First-principles data

According to OFR2, TaWZr2C4 (P2/m) has an atomic volume of 11.7 Å³ per atom.
At the DFT (r2SCAN) level, ScTi₂Mo (P4/mmm) shows a Sc 3d orbital occupancy per atom of 1.8, an E_F-referenced center of mass of the occupied Sc 3d partial DOS of -1.09 eV, a Ti 3d orbital occupancy per atom of 2.9, an E_F-referenced center of mass of the occupied Ti 3d partial DOS of -1.32 eV, a Mo 4d orbital occupancy per atom of 5.5 and an E_F-referenced center of mass of the occupied Mo 4d partial DOS of -1.81 eV.
According to r²SCAN+rVV10, the (0001) face of platinum(IV) selenide (PtSe₂) (R3̄m) (outermost layer Se, subsurface Pt, Se and Se) has a surface formation energy of 0.18 J/m2.
According to DFT (r2SCAN), InSn₅ (Cmmm) has an absorptive part of the interband relative permittivity at 0.5 eV of 134, an absorptive part of the interband relative permittivity at 0.75 eV of 50, an absorptive part of the interband relative permittivity at 1 eV of 33, an absorptive part of the interband relative permittivity at 1.25 eV of 33, an absorptive part of the interband relative permittivity at 1.5 eV of 32 and an absorptive part of the interband relative permittivity at 2 eV of 28.
At the r²SCAN with HSE06's shift level, a-Si–Ge–O (24 at.% Si, 9.3 at.% Ge and 66.7 at.% O) (remark: a learned potential made the glass) shows a calculated Tauc band gap of 6.07 eV and a real part of the refractive index at 633 nm of 1.517.
According to DFT (r2SCAN), Ca4Mg4Fe3H22 (P-43m) has a closest Fe–H contact distance of 1.57 Å, a closest Mg–H contact distance of 1.84 Å and a closest Ca–H contact distance of 2.35 Å.
According to DFT (r2SCAN), Sr4Ru2O9 (P321) has an incompressibility of 95 GPa.
According to DFT (r2SCAN), Sc₂GeS (R3̄m) has a calculated bandgap energy of 0.00 eV.
According to DFT (r2SCAN), the Er₃Si₅/Si(110) interface, with Ti segregation has a specific interface energy γ_i of 0.08 J/m2.
According to DFT (r2SCAN), Na3U2HfN6 (C2/m) has a U 6d partial density of states at the Fermi level per eV per U atom of 0.002, a U 5f partial density of states at the Fermi level per eV per U atom of 0.70, a Hf 5d partial density of states at the Fermi level per eV per Hf atom of 0.016 and a N 2p partial density of states at the Fermi level per eV per N atom of 0.007.
At the LDA+SOC level, InAu₂AsSe₄ (P1) shows a calculated lowest direct band-gap energy E_dir of 0.788 eV.
According to DFT (r2SCAN), a neutral Cd vacancy (site 4 of 4) in Cd₄HgZnS₆ (P3m1) (36 atoms per supercell) has an average outward breathing displacement of the defect's nearest neighbours of -0.140 Å and a largest atomic shift in the host crystal of 0.171 Å.